First-principles data

Calculations on Sn<sub>3</sub>B<sub>4</sub>O<sub>9</sub> in P2<sub>1</sub>/c, monoclinic with DFT-r2SCAN yield a mean electron mass of 1.40 m_e. Calculations on K<sub>2</sub>CaCdSb<sub>2</sub> in P-4m2, tetragonal with r²SCAN+rVV10 yield a mean electron mass of 0.14 m_e.